Calculated properties

We ran the RPA on a reaction (on r2SCAN's orbitals) on Mn2 Rh1 [Cmcm, no. 63] and found that its random-phase approximation (RPA) energy change ΔE on releasing solid manganese is 0.26 eV per Mn atom.